At the mTASK level, SbNS2Cl6 (Immm) (at 0.5 GPa) shows a computed electronic band gap of 2.65 eV.
According to r2SCAN meta-GGA, Hf4PS5 (C2/m) has a ħω_p of 3.19 eV, a Fermi velocity v_F (rms) of 4.94 ×10⁵ m/s, a resistivity–mean free path product (ρλ) of 26.7 ×10⁻¹⁶ Ω m², a min. plasma freq. of 1.93 eV, an ω_p,max of 3.97 eV and a resistivity–mean free path product along the best axis of 19.1 ×10⁻¹⁶ Ω m².
According to r2SCAN+U, Ni(VO)2(PO4)2 (P21/c) has an average second-order on-site IFC of Ni atoms of 205 N/m, an average second-order on-site IFC of V atoms of 494 N/m, an average second-order on-site IFC of P atoms of 981 N/m and an average second-order on-site IFC of O atoms of 339 N/m.
According to r2SCAN+rVV10, La5As4N (I4) has a convex hull distance ΔE_hull of 102 meV/atom, a cohesive energy of the solid of 5.50 eV atom⁻¹ and a ρ_calc of 6.09 g cm⁻³.